First-principles data

RuFeLa2Si4 (space group Amm2, #38)
functional: r2SCAN
cell volume per atom: 18.8 Å³ per atom

Mn2Rh5GeB2 (space group P4/mbm)
functional: r2SCAN
nearest-neighbour bond length d(Rh–B): 2.15 Å
nearest-neighbour bond length d(Rh–Ge): 2.54 Å
nearest-neighbour bond length d(Mn–B): 2.62 Å

PaZrN3 (space group C2/m)
functional: r2SCAN
Pa-site V_zz: 51.7 ×10²¹ V/m²
EFG asymmetry (Pa): 0.16
Zr-site V_zz: 9.78 ×10²¹ V/m²
EFG asymmetry (Zr): 0.43
size of the Zr NMR quadrupolar coupling C_Q: 41.6 MHz
position of the highest-frequency peak in the zirconium NQR spectrum: 12.1 MHz

W3MoSe7Te (space group P3m1, #156)
functional: HSE06+D3(BJ)
calculated band gap E_g: 0.93 eV

GaBa2LiP2H2 (space group P-4m2, #115)
functional: r2SCAN with the gap of HSE06, with independent particles
optical constant k of the film at 248 nm: 1.95
refractive index n of the film at 248 nm: 2.46

Ca4Rh (space group Cmce)
functional: r2SCAN+rVV10
ΔH_f: -0.19 eV/atom

BaRh3P2 (space group C2/m)
functional: r2SCAN
bandwidth of hyperbolic dispersion: 0.00 eV
average interband dielectric loss factor ε″ over the 800–2500 nm band: 32

Ir5MoHf6 (space group Cmmm, #65)
functional: r2SCAN
interband part of Im ε(ω) at a photon energy of 3 eV: 16
interband part of Im ε(ω) at a photon energy of 5 eV: 13

α-Ge3N4(10-10) on a tetragonal CuGaSe2(101) substrate
functional: r2SCAN+rVV10
ideal work of separation: 1.02 J/m2
closest atomic contact across the interface: 1.88 Å
dipole-induced potential shift at the interface: -0.02 eV

C5H6ClN3 (space group P2_1/c, #14)
functional: r2SCAN+rVV10
number of electrons in occupied 3p states per Cl atom: 5.1
band center ε_3p − E_VBM of occupied Cl states: -3.42 eV

Pd3NdSe4 (space group Pm-3n, #223)
functional: r2SCAN
density: 7.40 g/cm3
E_hull (compound itself excluded from the hull): 7 meV atom⁻¹
electronic density of states at the Fermi level N(E_F): 0.40 per eV per atom

AgIr2P2Br (space group I4/mmm, #139)
functional: r2SCAN
bulk modulus K: 84 GPa

PbK4O4 (space group P-1, #2)
functional: r2SCAN
centre of the most intense infrared absorption band: 497 cm^-1
intensity of the strongest infrared line: 502 km/mol
combined IR intensity of all vibrational modes: 3028 km/mol
highest LO frequency of the IR-active modes: 582 cm^-1

Ba2Sn3O8 (space group C2/m)
functional: r2SCAN
percentage change in lattice constant a for a volume change of 1%: 0.50
percent change in lattice parameter b per 1% change in volume: 0.30
percentage lattice strain Δc/c at 1% volume dilatation: 0.22

Au2AgCu (space group P4/mmm, #123)
functional: PBEsol+SOC
resistivity at 300 K with current parallel to a: 3.2 μΩ·cm
electrical resistivity along the c axis at 300 K: 3.6 μΩ·cm

FePd2 (space group I4/mmm)
functional: r2SCAN
fractional change in magnetic moment per fractional change in volume: 0.19
bulk modulus under hydrostatic loading: 177 GPa

KH3S2 (space group Cmc2_1, #36)
functional: r2SCAN+rVV10 shifted to the HSE06 gap
real part of the refractive index for E ∥ a at 589 nm: 1.92
refractive index n along [010] at λ = 589 nm: 1.91
refractive index n in the crystallographic c direction at λ = 589 nm: 1.80

TiMnO4 (space group P21/c), neutral O vacancy (next to 1 Mn and 2 Ti), 36-atom cell
functional: r2SCAN
mean outward relaxation of the nearest neighbours around the defect: 0.126 Å
displacement d_max of the most displaced host atom: 0.163 Å

ZnBaSe2 (space group P4_2/m, #84)
functional: r2SCAN+rVV10
second-order elastic constant C11: 41.5 GPa
second-order elastic constant C12: 13.3 GPa
second-order elastic constant C13: 21.9 GPa
second-order elastic constant C33: 54.4 GPa
second-order elastic constant C44: 17.4 GPa
second-order elastic constant C66: 8.0 GPa

Ru4Ta3Li (2 1 3) surface (space group I4/mmm, #139)
functional: r2SCAN
WF: 3.92 eV

AlNa3K6Sb4 (space group P6_3/mmc, #194)
functional: r2SCAN+rVV10
effective mass of electrons: 0.25 m_0

Nb3Ta (space group Fm-3m, #225)
functional: r2SCAN
density of states at the Fermi energy including spin-orbit interaction: 1.39 per eV per atom
E_coh with spin-orbit coupling: 6.64 eV/atom

AgPd3Sr2 (space group R-3m, #166)
functional: r2SCAN
size of the Pd NMR quadrupolar coupling C_Q: 185 MHz
position of the highest-frequency peak in the palladium NQR spectrum: 54.8 MHz
Ag-site V_zz: -13.9 ×10²¹ V/m²
EFG asymmetry (Ag): 0.00

Bi2TlO4Br (space group P4/mmm, #123)
functional: r2SCAN
energy above the convex hull: 0.0 meV atom⁻¹
cohesive energy (E_coh): 3.55 eV/atom
density: 9.08 g/cm3
formation energy with SOC: -1.014 eV/atom